{"formula": "ClCsF₂Ni", "sg": "Ama2, No. 40", "xc": "r²SCAN+U+rVV10", "unit cell volume [Å³]": 420.6, "number of atoms in the cell": 20}
{"formula": "CoCrO₄", "sg": "Cmcm, No. 63", "xc": "r²SCAN+rVV10", "cell volume V (24 atoms) [Å³]": 272.9, "volume per atom [Å³]": 11.37}